{"compound": "Mn2Fe2PdNi", "space_group": "P2/m", "method": "r²SCAN", "lowest zone-center optical phonon frequency (negative if imaginary) [cm-1]": 86.27}
{"compound": "ordered Hf0.75Zr0.25Se2", "space_group": "C2/m", "method": "r²SCAN", "lowest zone-center optical phonon frequency (negative if imaginary) [cm-1]": 48.84, "average lattice thermal conductivity at room temperature [W/m·K]": 2.518, "isotropic average of the lattice thermal conductivity tensor at room temperature in the absence of isotopic disorder [W/m·K]": 2.541}